Simulation summary

crystal & space group & method & result \\
\hline
Cu$_2$Ga$_2$TeS$_3$ & C2, No. 5 & r2SCAN meta-GGA & C46 -0.3 GPa \\
GeSi15 & P1 & r2SCAN meta-GGA & C45 0.0 GPa; C46 0.0 GPa; C56 0.0 GPa \\
Sc$_5$SiSe$_5$ & C2/m, No. 12 & r2SCAN meta-GGA & C11 139 GPa; C12 28.3 GPa; C13 40.4 GPa; C22 181 GPa; C23 28.4 GPa; C33 145 GPa \\
CrRh$_9$Pt$_2$ & P4/mmm, No. 123 & r2SCAN meta-GGA & C11 404 GPa; C12 196 GPa; C13 188 GPa; C33 402 GPa; C44 172 GPa; C66 183 GPa \\
InPS$_4$ & P$\bar{1}$, No. 2 & r²SCAN+rVV10 & C11 81.3 GPa; C12 18.1 GPa; C13 11.1 GPa; C22 29.8 GPa; C23 6.1 GPa; C33 32.2 GPa \\
In$_2$CrSbO$_8$ & Cmmm, No. 65 & r²SCAN+U & C11 441 GPa; C12 48.3 GPa; C13 162 GPa; C22 316 GPa; C23 119 GPa; C33 389 GPa \\
Mg$_3$VO$_4$ & Pm$\bar{3}$m, No. 221 & r²SCAN+U & C11 344 GPa; C12 85.5 GPa; C44 127 GPa \\
C$_4$H$_8$Cl$_2$CoO$_2$ & C2/c, No. 15 & r²SCAN+rVV10 & C44 11.9 GPa; C55 11.9 GPa; C66 12.8 GPa; C15 -0.5 GPa; C25 1.2 GPa; C35 -2.9 GPa \\